Calculated properties

With r²SCAN, we obtain for LuCu<sub>4</sub>Al<sub>8</sub> in I4/mmm a Cu quadrupolar coupling magnitude of 11.3 MHz and a maximum copper nuclear quadrupole resonance (NQR) frequency of 5.93 MHz.

With r2SCAN+U, we obtain for CaTiSn(PO<sub>4</sub>)<sub>3</sub> in R3c a Ti quadrupolar coupling magnitude of 56.3 MHz, a maximum titanium nuclear quadrupole resonance (NQR) frequency of 12.1 MHz, a V<sub>zz</sub> at the Sn nucleus of 0.132 ×10²¹ V/m², a Sn-site field-gradient asymmetry parameter of 0.00, a V<sub>zz</sub> at the P nucleus of -1.78 ×10²¹ V/m² and a P-site field-gradient asymmetry parameter of 0.78.

Calculations on Zr4CoSi in I422 with r²SCAN yield a Co quadrupolar coupling magnitude of 16.6 MHz, a maximum cobalt nuclear quadrupole resonance (NQR) frequency of 3.55 MHz, a V<sub>zz</sub> at the Si nucleus of 2.68 ×10²¹ V/m² and a Si-site field-gradient asymmetry parameter of 0.01.

Calculations on SrRh4In2Ge4 in I-42m with r²SCAN yield a Ge quadrupolar coupling magnitude of 90.0 MHz and a maximum germanium nuclear quadrupole resonance (NQR) frequency of 15.0 MHz.

With r2SCAN+rVV10, we obtain for C<sub>7</sub>H<sub>6</sub>BrCl in Pna2<sub>1</sub> a Cl quadrupolar coupling magnitude of 66.9 MHz and a maximum chlorine nuclear quadrupole resonance (NQR) frequency of 33.5 MHz.

With r²SCAN, we obtain for La<sub>2</sub>MnZnN in P4/mmm a Mn quadrupolar coupling magnitude of 124 MHz, a maximum manganese nuclear quadrupole resonance (NQR) frequency of 37.3 MHz and a V<sub>zz</sub> at the N nucleus of 0.03 ×10²¹ V/m².

Calculations on YAgIn in Pnma with r²SCAN yield an In quadrupolar coupling magnitude of 232 MHz and a maximum indium nuclear quadrupole resonance (NQR) frequency of 38.6 MHz.

With r²SCAN, we obtain for LiInAs<sub>2</sub>O<sub>7</sub> in C2 an In quadrupolar coupling magnitude of 56.1 MHz, a maximum indium nuclear quadrupole resonance (NQR) frequency of 9.27 MHz, a V<sub>zz</sub> at the As nucleus of 13.2 ×10²¹ V/m², an As-site field-gradient asymmetry parameter of 0.08, an As quadrupolar coupling magnitude of 99.4 MHz and a maximum arsenic nuclear quadrupole resonance (NQR) frequency of 49.7 MHz.

With r²SCAN, we obtain for HfNb<sub>4</sub>In in Cmmm an In quadrupolar coupling magnitude of 69.3 MHz and a maximum indium nuclear quadrupole resonance (NQR) frequency of 10.8 MHz.

Calculations on KBaTaO<sub>4</sub> in I4mm with r²SCAN yield a Ba quadrupolar coupling magnitude of 19.5 MHz, a maximum barium nuclear quadrupole resonance (NQR) frequency of 9.76 MHz, a V<sub>zz</sub> at the Ta nucleus of -29.2 ×10²¹ V/m², a Ta-site field-gradient asymmetry parameter of 0.00, a Ta quadrupolar coupling magnitude of 2236 MHz and a maximum tantalum nuclear quadrupole resonance (NQR) frequency of 479 MHz.

Calculations on Hf<sub>2</sub>ZrTi<sub>3</sub>N<sub>6</sub> in C2/m with r²SCAN yield a Zr quadrupolar coupling magnitude of 0.558 MHz and a maximum zirconium nuclear quadrupole resonance (NQR) frequency of 0.156 MHz.

Calculations on zinc hexafluoroantimonate in P-1 with r2SCAN+rVV10 yield a Sb quadrupolar coupling magnitude of 68.7 MHz and a maximum antimony nuclear quadrupole resonance (NQR) frequency of 20.4 MHz.